| Crystal | Space group | Case | Theory | Result |
|---|---|---|---|---|
| intermetallic Y5Sc4Rh4(101) slab | I4/m | film thickness 11.8 Å | hybrid DFT (HSE06) | DOS within ~0.2 eV of E_F 0.560 states/eV per atom |
| intermetallic BaAl2 | Fd-3m | - | DFT-LDA | DOS within ~0.2 eV of E_F 0.562 states/eV per atom |
| niobium zirconium carbide NbZr2C2 | Immm | - | DFT (PBEsol) | DOS within ~0.2 eV of E_F 0.500 states/eV per atom; Voigt–Reuss–Hill shear modulus 105.4 GPa; modulus of elasticity (Hill average) 266.4 GPa; ν_H 0.264; longitudinal sound speed in the polycrystalline material 6.888 km/s; transverse sound velocity v_t of the polycrystalline aggregate 3.899 km/s |
| Pt2VNiGe2 | P-4m2 | - | DFT (r2SCAN) | DOS within ~0.2 eV of E_F 0.666 states/eV per atom; spin polarisation in the vicinity of the Fermi level -0.61 %; highest spin moment of any atom 1.847 μB |